Task: estimate the r2SCAN+rVV10 result for a film of orthorhombic ZnSb(100) on cubic MgAl2O4(100).
Answer: interface dipole -0.21 eV